First-principles data

When ScVSbO6 (C2/c) is calculated with r2SCAN+U, the nearest neighbours (V–O) is 1.89 Å, the nearest neighbours (Sb–O) is 1.96 Å and the nearest neighbours (Sc–O) is 2.12 Å.
When amorphous Si40Se52Te8 is calculated with r2SCAN+rVV10 (remark: a learned potential made the glass), the harmonic heat capacity (100 K) is 0.218 J/(g K), the harmonic heat capacity (150 K) is 0.275 J/(g K), the harmonic heat capacity (200 K) is 0.312 J/(g K), the harmonic heat capacity (250 K) is 0.337 J/(g K), the harmonic heat capacity (300 K) is 0.353 J/(g K) and the harmonic heat capacity (400 K) is 0.371 J/(g K).
We ran DFT (r2SCAN) on Ta5B6 on GaP(001) and found that its interface energy is 1.40 J/m².
We ran HISS on Ag₂FeInO₄ (C2/m, #12) and found that its volume is 13.5 Å³/atom.